| crystal | symmetry | case | method | remark | me* [m_e] |
|---|---|---|---|---|---|
| Hf3GeO8 | Cmmm, No. 65 | - | DFT-HSE06 | doubtful | 0.51 |
| CuSiAsO | R3m, No. 160 | - | DFT-r2SCAN | - | 0.28 |
| SnBiSe | P3m1, No. 156 | - | r²SCAN+rVV10 | - | 0.16 |
| WMnSrRaO6 | F-43m, No. 216 | - | r²SCAN+U | - | 1.70 |
| NbAg3Se2Te2 | Fmm2, No. 42 | - | HISS | - | 0.73 |
| C8H10N2O6 | P1 | +2.4% uniaxial strain along [100], other dimensions held | SOGGA | - | 5.49 |
| GaSr2O3Br | P4/nmm, No. 129 | - | r²SCAN+rVV10 | - | 0.39 |
| DyLiRb2Cl6 | P21/c, No. 14 | - | r²SCAN+rVV10 | - | 2.00 |
| Ba6Se3Te2S | C2/m, No. 12 | - | TM | doubtful | 0.41 |
| C10H18O6Zn | P21/c, No. 14 | - | r²SCAN+rVV10 | - | 2.30 |
| MgGa2GeN4 | I-42m | - | HSE06 with spin-orbit coupling where it matters, over all directions | - | 0.23 |
| CdSnSeTe | P63mc, No. 186 | - | GLLB-SC | - | 0.13 |
| Na2B2O4(OH)4·6H2O | P-1 | - | r²SCAN+rVV10 | - | 2.20 |
| AlCd2AgSe4 | I-42m, No. 121 | - | r²SCAN+rVV10 | - | 0.14 |
| TlAgScCl6 | C2 | - | r²SCAN+rVV10 | - | 11.00 |
| YScGeO5 | C2/c | - | rVV10 | - | 0.45 |